DFT results

## BeZnSn2As4 (beryllium zinc tin arsenide) [I-4], (100)-oriented surface
r2SCAN results
surface energy: 0.82 J/m²

## rock-salt VH(100) surface
r2SCAN results
surface energy: 2.01 J/m²

## Pb4Zr3TiO12 (lead zirconium titanium oxide) [Pm], (010)-oriented surface
r2SCAN results
surface energy: 1.24 J/m²

## ZnAl4As4Se(11-20) surface [R3m], 4.0 Å film
HSE06 results
surface energy: 0.58 J/m²

## Hf-Ta-Re compound HfTa4Re5 [P4/mmm], (105)-oriented surface
r2SCAN results
surface energy: 3.31 J/m²

## Sn2GeO6(20-1) surface [P21/c]
r2SCAN+rVV10 results
surface energy: 1.73 J/m²

## ThGeSe(001) surface [I4/mmm], top layer Se, then Th
r2SCAN results
surface energy: 0.41 J/m²

## InAsO4·H2O(1-10) surface [P-1], top layer H (out of H2O), then OH (out of H2O) and O
r2SCAN results
surface energy: 0.55 J/m²

## BN(0001) surface [P63/mmc]
r2SCAN+rVV10 results
surface energy: 0.16 J/m²

## InSn2Br5 (indium tin bromide) [I4/mcm], (301)-oriented surface
r2SCAN+rVV10 results
surface energy: 0.25 J/m²

## Ba3SiO [Pnma], (001) surface, 7.4 Å film
PBEsol results
surface energy: 0.39 J/m²

## KCoGa6 [P4/mmm], (101) surface
r2SCAN+rVV10 results
surface energy: 0.91 J/m²

## ZnNb3Se6 [P6322], (0001) surface
r2SCAN results
surface energy: 0.37 J/m²

## AgInTiS3 (silver indium titanium sulfide) [Cmcm], (010)-oriented surface, top layer Ag, then In
r2SCAN results
surface energy: 0.42 J/m²

## NaAlSiSe4(001) surface [I-4]
r2SCAN results
surface energy: 0.46 J/m²

## Ti3V5Co8Cu3Si8(130) surface [Pmm2], no spin
r2SCAN results
remark: may be polar
surface energy: 2.62 J/m²